Computed values

Calculations on cubic CsPbF3 (P213, #198) with r2SCAN yield a unit cell volume (Z = 4) of 465.4 Å³ and a volume per atom of 23.27 Å³.

With PBE, we obtain for tetragonal Pb2TeSe (P4/mmm, #123) a unit cell volume of 131.7 Å³ and a number of formula units Z of 1.

With r2SCAN, we obtain for orthorhombic Zr2Cu2Al (Cmmm, #65) a unit cell volume (10 atoms) of 168.6 Å³.

Calculations on tetragonal Be2MnF6 (I-42m, #121) with PBE yield a unit cell volume (Z = 4) of 812.2 Å³.

Calculations on rhombohedral Hf6ON (R-3, #148) with r2SCAN+rVV10 yield a unit cell volume (hexagonal axes, 24 atoms) of 409.9 Å³.

With PET-MAD-S 1.6 (machine-learned potential), we obtain for monoclinic Ge2Si (P2/m, #10) a unit cell volume (12 atoms) of 262.4 Å³ and a volume per atom of 21.87 Å³.

With PBE+U, we obtain for hexagonal Eu2Rh9B6 (P6/mmm, #191) a unit cell volume of 238.0 Å³ and a number of atoms in the cell of 17.

With PBEsol, we obtain for monoclinic Zr2In (C2/m, #12) a unit cell volume of 262.7 Å³, a number of atoms in the cell of 12 and a volume per atom of 21.89 Å³.

With r2SCAN+SOC, we obtain for tetragonal YHf2Rh3 (P4/mmm, #123) a unit cell volume (Z = 1) of 109.7 Å³ and a volume per atom of 18.28 Å³.

Calculations on rhombohedral KMgZnBO3Br2 (R3, #146) with HSE06 yield a unit cell volume (hexagonal axes) of 624.1 Å³ and a number of formula units Z of 3.

Calculations on Mg4VN4 (P-43m) with MACE-MPA-0 (machine-learned potential) yield a unit cell volume (Z = 1) of 110.7 Å³.

Calculations on orthorhombic MnCoBi (Pnma, #62) with PET-OMat-S (machine-learned potential) yield a unit cell volume (Z = 4) of 214.5 Å³.

With PBEsol, we obtain for tetragonal ordered Hf0.25Zr0.5Ti0.25N (P4mm, #99) a unit cell volume of 89.31 Å³ and a number of atoms in the cell of 8.

With PET-MAD-S 1.6 (machine-learned potential), we obtain for SnGeSi6 (Pm) a unit cell volume (8 atoms) of 176.8 Å³ and a volume per atom of 22.10 Å³.

With r2SCAN+rVV10, we obtain for orthorhombic ScNiAl2 (Cmcm, #63) a unit cell volume (16 atoms) of 250.7 Å³ and a volume per atom of 15.67 Å³.

With PBE, we obtain for trigonal PbZnSSe (P3m1, #156) a unit cell volume of 116.7 Å³, a number of atoms in the cell of 4 and a volume per atom of 29.17 Å³.